{"formula": "amorphous 17.6In₂O₃-31.8SnO₂-30.6GeO₂-20ZnO (mol%)", "xc": "r2SCAN with HSE06's shift", "remark": "a learned potential made the glass", "refractive index at 633 nm": 1.994}
{"formula": "amorphous 49.4ZnO-17.6In₂O₃-32.9MgO (mol%)", "xc": "r2SCAN with HSE06's shift", "remark": "a learned potential made the glass", "refractive index at 633 nm": 2.006}
{"formula": "a-B₆₂H₃₈ (density 1.888 g/cm³)", "xc": "r2SCAN with HSE06's shift", "remark": "a learned potential made the glass; this method failed a lab check: refractive index", "refractive index at 633 nm": 2.742}
{"formula": "amorphous 78Ga₂O₃-15Al₂O₃-7In₂O₃ (mol%)", "xc": "r2SCAN with HSE06's shift", "remark": "a learned potential made the glass", "refractive index at 633 nm": 1.864}
{"formula": "amorphous In68Sn23Si9 oxide", "xc": "r2SCAN with HSE06's shift", "remark": "a learned potential made the glass", "refractive index at 633 nm": 2.059}
{"formula": "a-Si₂₃C₂₀N₃₁H₂₆ (density 2.621 g/cm³)", "xc": "r2SCAN with HSE06's shift", "remark": "a learned potential made the glass; this method failed a lab check: refractive index", "refractive index at 633 nm": 2.084}
{"formula": "amorphous 75SnO₂-16.2In₂O₃-8.8Ga₂O₃ (mol%)", "xc": "r2SCAN with HSE06's shift", "remark": "a learned potential made the glass", "refractive index at 633 nm": 2.067}
{"formula": "a-Si₆₂C₁₈N₂₀ (density 2.272 g/cm³)", "xc": "r2SCAN with HSE06's shift", "remark": "a learned potential made the glass; this method failed a lab check: refractive index", "refractive index at 633 nm": 3.023}
{"formula": "amorphous B27N27H24Si22 at 2.616 g/cm³", "xc": "r2SCAN with HSE06's shift", "remark": "a learned potential made the glass; this method failed a lab check: refractive index", "refractive index at 633 nm": 2.490}
{"formula": "amorphous 80.2SnO₂-9.9Ga₂O₃-9.9GeO₂ (mol%)", "xc": "r2SCAN with HSE06's shift", "remark": "a learned potential made the glass", "refractive index at 633 nm": 2.046}
{"formula": "amorphous Sn54Zn35In11 oxide", "xc": "r2SCAN with HSE06's shift", "remark": "a learned potential made the glass", "refractive index at 633 nm": 2.082}
{"formula": "amorphous 25.8In₂O₃-49.1SnO₂-25.2ZrO₂ (mol%)", "xc": "r2SCAN with HSE06's shift", "remark": "a learned potential made the glass", "refractive index at 633 nm": 2.094}